vdW-DF-C09 run on VPt3 [Pm-3m] finished: c12 = 231.4 GPa, c44 = 165.4 GPa, maximum spin magnetic moment on a single atom = 1.383 μB, VRH Poisson's ratio = 0.309, speed of sound (longitudinal, polycrystalline) = 4.998 km/s, isotropic aggregate V_S = 2.625 km/s; vs experimental value: VPt3 (phase not stated): ordered moment = 1 μB (for V, 1.7 K, atomically ordered)